Simulation summary

1. MgFeSe2O8 in I-4m2: r2SCAN+U constant-volume specific heat capacity at 298 K 0.604 J/g·K
2. tetragonal AuCsI3 perovskite: r2SCAN+rVV10 constant-volume specific heat capacity at 298 K 0.173 J/g·K
3. PdN2O6 in P21/c: r2SCAN+rVV10 constant-volume specific heat capacity at 298 K 0.587 J/g·K
4. Sr2Si2O5(OH)2·H2O in Fdd2: DFT-r2SCAN constant-volume specific heat capacity at 298 K 0.631 J/g·K
5. Rb2C2O4 in Pbam: DFT-r2SCAN constant-volume specific heat capacity at 298 K 0.529 J/g·K
6. Mg2MoO7Se in P21: DFT-r2SCAN constant-volume specific heat capacity at 298 K 0.600 J/g·K
7. CuO in I4/m: DFT-r2SCAN constant-volume specific heat capacity at 298 K 0.504 J/g·K
8. Pb2BaBrF5 in P4/nmm: DFT-r2SCAN constant-volume specific heat capacity at 298 K 0.288 J/g·K
9. Fe2CsF6 in Pnma: r2SCAN+U constant-volume specific heat capacity at 298 K 0.543 J/g·K
10. W2ScCuO8 in P-1: DFT-r2SCAN constant-volume specific heat capacity at 298 K 0.370 J/g·K
11. La4MnOSe6 in P63mc: DFT-r2SCAN constant-volume specific heat capacity at 298 K 0.260 J/g·K
12. PBr5 in Pbcm: r2SCAN+rVV10 constant-volume specific heat capacity at 298 K 0.323 J/g·K
13. La2SrO4 in Pnma: DFT-r2SCAN constant-volume specific heat capacity at 298 K 0.358 J/g·K
14. Ag3NbTe2Se2 in Cmm2: r2SCAN+rVV10 constant-volume specific heat capacity at 298 K 0.231 J/g·K
15. GaBe2CuS4 in I-42m: DFT-r2SCAN constant-volume specific heat capacity at 298 K 0.585 J/g·K
16. Cs2HAsO4·2H2O in P21/c: DFT-r2SCAN constant-volume specific heat capacity at 298 K 0.472 J/g·K
17. WTe2 in R3m: r2SCAN+rVV10 constant-volume specific heat capacity at 298 K 0.163 J/g·K
18. Y2BaGe3O10 in P21/m: DFT-r2SCAN constant-volume specific heat capacity at 298 K 0.435 J/g·K
19. BaSc2S4 in Cmcm: DFT-r2SCAN constant-volume specific heat capacity at 298 K 0.451 J/g·K
20. Lu4Sr3O9 in R3: DFT-r2SCAN constant-volume specific heat capacity at 298 K 0.304 J/g·K
21. InBiO3 in Pnma: DFT-r2SCAN constant-volume specific heat capacity at 298 K 0.283 J/g·K
22. ScYS3 in Pnma: DFT-r2SCAN constant-volume specific heat capacity at 298 K 0.492 J/g·K
23. SnBaTeO6 in P-31c: DFT-r2SCAN constant-volume specific heat capacity at 298 K 0.351 J/g·K
24. Ca2Al3O5(OH)3 in Cmce: DFT-r2SCAN constant-volume specific heat capacity at 298 K 0.862 J/g·K